Computed values

- Ca2P2Sr (space group No. 164), V_Ca center: r²SCAN+rVV10 with HSE06 band edges zero phonon line (electron capture at charge +2) 1.54 eV, relaxation energy (electron capture at charge +2) 0.32 eV, mean phonon energy (electron capture at charge +2) 23 meV, lower bound on the Huang Rhys factor (electron capture at charge +2) 14.0, classical barrier to nonradiative capture (electron capture at charge +2) 1.18 eV, emission peak if radiative (electron capture at charge +2) 1.22 eV
- BiRuSc2 (space group No. 123): r²SCAN electrons per atom (filled shells, Sc 3d) 1.8, band centre from the Fermi level (filled shells, Sc 3d) -2.24 eV, electrons per atom (filled shells, Ru 4d) 7.5, band centre from the Fermi level (filled shells, Ru 4d) -2.32 eV, electrons per atom (filled shells, Bi 6s) 1.8, band centre from the Fermi level (filled shells, Bi 6s) -11.43 eV
- AuGa2Mg4Pt3 (space group No. 5), (001)-plane biaxial strain: +3%: r²SCAN longest distance from Mg to its first shell of neighbours 3.373 Å, strain normal to the (001) plane -2.678 %
- Hf3PtTe8 (space group P-3m1): r²SCAN+D3(BJ) calculated band gap 0.00 eV
- monoclinic hafnium(IV) oxide (space group No. 14), Sn_Hf-C_O complex: HSE (remark: some electrons of C_O–Sn_Hf(-4) may be the host's own) metastable transition level above valence band (-3/-4) 5.40 eV, metastable transition level below conduction band (-3/-4) 0.29 eV
- cubic lead cobalt tungstate: LDA net moment 0.30 μB/atom
- C2H6N10O2 (space group No. 2): HSE06+D3 calculated band gap 4.70 eV
- AlPd5Zn4 (space group No. 123): r²SCAN nearest neighbours (Pd–Al) 2.60 Å, nearest neighbours (Pd–Zn) 2.64 Å